Computed values

At the HSE06+D3 level, BeCu2SiTe4 (I-42m, tetragonal) shows a volume of the unit cell (16 atoms) of 382.7 Å³. At the DFT-PBEsol level, Nb2Pt (P4/nmm) shows a volume of the unit cell (Z = 2) of 100.9 Å³. At the PET-MAD-S 1.6 (machine-learned potential) level, zinc-blende Si0.5Ge0.5 shows a volume of the unit cell (8 atoms) of 171.3 Å³. According to DFT-HSE06, ZnNa2O2 (P21/c, monoclinic) has a volume of the unit cell (Z = 4) of 262.0 Å³. At the r²SCAN+D4 level, Al3Bi5Br12 (R32, rhombohedral) shows a volume of the unit cell (hexagonal axes) of 2240 Å³ and a number of formula units Z of 3. According to DFT-r2SCAN, Al5Pt3Er (Pnma, orthorhombic) has a volume of the unit cell of 607.0 Å³ and a number of atoms in the cell of 36. At the DFT-r2SCAN level, K3SbSeS3 (R3c) shows a volume of the unit cell (hexagonal axes) of 1457 Å³ and a number of atoms in the cell of 48. At the DFT-r2SCAN level, NdAgO2 (I41/amd, tetragonal) shows a volume of the unit cell of 251.6 Å³, a number of atoms in the cell of 16 and a volume per atom of 15.72 Å³. According to HISS, Al4Cu3Ru (P4/mmm, tetragonal) has a volume of the unit cell (Z = 1) of 105.3 Å³ and a volume per atom of 13.16 Å³. According to GFN1-xTB (tight binding), InGa2N3 (R3, rhombohedral) has a volume of the unit cell (hexagonal axes, 36 atoms) of 512.0 Å³ and a volume per atom of 14.22 Å³. According to DFT-PBEsol, CrWSi4C6 (P3m1, trigonal) has a volume of the unit cell of 130.3 Å³, a number of atoms in the cell of 12 and a volume per atom of 10.86 Å³. At the r²SCAN+rVV10 level, C2H8N6NiS2 (P21/c, monoclinic) shows a volume of the unit cell of 369.1 Å³ and a number of atoms in the cell of 38. At the DFT-r2SCAN level, Sc5As4S (I4/m) shows a volume of the unit cell of 399.2 Å³, a number of atoms in the cell of 20 and a volume per atom of 19.96 Å³. According to r²SCAN+D3(BJ), BaI2 (P-3m1) has a volume of the unit cell of 155.5 Å³, a number of formula units Z of 1 and a volume per atom of 51.85 Å³. According to PET-OMat-S (machine-learned potential), GaZn2Y3 (P-3m1, trigonal) has a volume of the unit cell of 137.3 Å³, a number of formula units Z of 1 and a volume per atom of 22.89 Å³. According to r²SCAN+D4, Ba2Au6Tl5In (Pm) has a volume of the unit cell (14 atoms) of 359.7 Å³ and a volume per atom of 25.69 Å³. At the PET-OMAD-S (machine-learned potential) level, Ga4PAs2Sb (P-42m, tetragonal) shows a volume of the unit cell of 187.1 Å³ and a number of formula units Z of 1. At the DFT-PBE level, WCrO6 (P4/mmm) (remark: doubtful) shows a volume of the unit cell of 104.3 Å³, a number of formula units Z of 1 and a volume per atom of 13.03 Å³. At the DFT-PBE level, hafnium disilicide (HfSi2) (Fddd, orthorhombic) shows a volume of the unit cell of 388.7 Å³ and a number of formula units Z of 8. According to DFT-r2SCAN, Ti2HfCN2 (P-3m1, trigonal) has a volume of the unit cell of 63.13 Å³ and a number of formula units Z of 1. According to DFT-HSE06, MgSnO3 (Pm-3m) has a volume of the unit cell (5 atoms) of 62.81 Å³. According to DFT-r2SCAN, orthorhombic argentic fluoride has a volume of the unit cell (Z = 4) of 167.3 Å³. At the BEEF-vdW level, Au3AgNi2Cr2 (Fmmm, orthorhombic) shows a volume of the unit cell (32 atoms) of 507.6 Å³. According to DFT-PBEsol, Bi3Ca6IBr2 (C2/m, monoclinic) has a volume of the unit cell of 782.6 Å³ and a number of formula units Z of 2. At the DFT (LDA) level, AlSc3YN5 (Cm, monoclinic) shows a volume of the unit cell (Z = 2) of 218.4 Å³ and a volume per atom of 10.92 Å³. At the r²SCAN+rVV10 level, In3Ba12O4 (Im-3, cubic) shows a volume of the unit cell of 1317 Å³ and a number of formula units Z of 2. At the PET-MAD-S 1.6 (machine-learned potential) level, RuSrBaO4 (I4mm, tetragonal) shows a volume of the unit cell of 201.0 Å³ and a number of formula units Z of 2. According to DFT-PBE, copper thiochromite (CuCr2S4) (C2/m, monoclinic) (remark: not the ground state) has a volume of the unit cell of 215.5 Å³ and a number of atoms in the cell of 14. According to DFT-r2SCAN, InHgTlCl6 (P312, trigonal) has a volume of the unit cell (Z = 1) of 277.9 Å³. According to DFT-r2SCAN, Rh6Fe7 (R-3, rhombohedral) has a volume of the unit cell (hexagonal axes, 78 atoms) of 1035 Å³. According to PBE+D3(BJ), VReS4 (P-3m1, trigonal) has a volume of the unit cell of 197.4 Å³ and a number of formula units Z of 2. According to PET-OMat-S (machine-learned potential), LuNi2Ge2 (I4/mmm) has a volume of the unit cell (Z = 2) of 157.3 Å³ and a volume per atom of 15.73 Å³.